* Ba2TiPbO6 (P4/mmm, No. 123): GGA-PBEsol unit cell volume (10 atoms) 142.0 Å³
* Sc2GeS4 (Pnma, No. 62): r²SCAN unit cell volume (Z = 4) 593.6 Å³, volume per atom 21.20 Å³
* ordered HgSe0.5Te0.5 (I-42d, No. 122): GGA-PBEsol (remark: doubtful: two programs disagree under PBEsol) unit cell volume (16 atoms) 504.8 Å³
* In4BAs3Sb2 (R3m): GGA-PBEsol conventional cell volume (hexagonal axes) 831.9 Å³, number of atoms in the cell 30
* Hg7Cd24PtTe32 (P2, No. 3): r2SCAN+rVV10 unit cell volume (64 atoms) 2198 Å³, volume per atom 34.35 Å³
* Ag2CuAu9 (C2/m, No. 12): EAM (force field) unit cell volume 395.0 Å³, number of atoms in the cell 24
* Nb6Cr2Sn (Imm2, No. 44): GGA-PBEsol cell volume 295.8 Å³, number of atoms in the cell 18, volume per atom 16.43 Å³
* kagome-staircase Ni3V2O8: revPBE+D3 (remark: D3 may have made this false) cell volume V 551.7 Å³, number of formula units Z 4, volume per atom 10.61 Å³
* Sc5C (R-3m, No. 166): r²SCAN unit-cell volume (hexagonal axes) 390.4 Å³, number of formula units Z 3, volume per atom 21.69 Å³
* BaAuBiSe3 (P21/m, No. 11): r²SCAN cell volume V 351.3 Å³, number of atoms in the cell 12
* Ca2Pd3Bi5 (Cmc21, No. 36): r2SCAN+rVV10 volume of the conventional unit cell (Z = 4) 993.6 Å³
* SrSc2PbO6 (P4/mmm): MACE-MPA-0 (machine-learned potential) volume of the conventional unit cell (Z = 1) 141.3 Å³, volume per atom 14.13 Å³
* Cu3MoO3 (C2/m, No. 12): r²SCAN unit cell volume 1079 Å³, number of atoms in the cell 84, volume per atom 12.84 Å³
* Ba4Zr3S10 (I4/mmm): r2SCAN+rVV10 unit cell volume 891.1 Å³, number of formula units Z 2, volume per atom 26.21 Å³
* Lu3As2Se (P-3m1, No. 164): SevenNet-l3i5 (machine-learned potential) conventional cell volume (Z = 1) 139.1 Å³
* In2AlAsSb2 (P3m1, No. 156): SevenNet-l3i5+D3(BJ) (machine-learned potential) cell volume (6 atoms) 185.2 Å³